Computed values

CaGeSiO5 [C2/c] by r2SCAN meta-GGA => frequency of the highest polar LO mode 1022 1/cm
Na4Al3Ge3O12Cl [P-43n] by r2SCAN meta-GGA => frequency of the highest polar LO mode 930 1/cm